{"formula": "Y3VO7", "sg": "C2221", "xc": "r2SCAN meta-GGA", "theoretical density [g/cc]": 5.12}